Simulation summary

MgTiCu2 [Fm-3m] by DFT-r2SCAN => volume of the unit cell 230.2 Å³, number of atoms in the cell 16